LDA run on RbCsHCl (#160) finished: unit cell volume (hexagonal axes) = 374.0 Å³, number of atoms in the cell = 12
r2SCAN run on AlInHgS4 (#82) finished: unit cell volume = 347.1 Å³, number of atoms in the cell = 14
MACE-MPA-0 (machine-learned potential) run on LaIrCuZn (R3m) finished: unit cell volume (hexagonal axes, Z = 3) = 242.8 Å³
PET-OMat-S (machine-learned potential) run on AuGeAs (#156) (remark: doubtful: it relaxed to a cell whose proportions differ from the given one's by over 8%) finished: unit cell volume = 58.94 Å³, number of formula units Z = 1
BEEF-vdW run on Ir2CaSiP (#107) finished: unit cell volume (10 atoms) = 164.9 Å³
PBEsol run on Al2ZnY3 (#123) finished: unit cell volume (6 atoms) = 134.4 Å³
PBEsol run on β-FeB finished: unit cell volume (8 atoms) = 62.49 Å³
GFN1-xTB (tight binding) run on GaAl2P2As (P3m1) finished: unit cell volume (6 atoms) = 131.3 Å³